Calculated properties

At the PBEsol level, infinite-layer SrCuO2 (P4/mmm) (+1.2% uniaxial strain along [110]) shows an electrical resistivity at 300 K of 10.7 micro-ohm cm.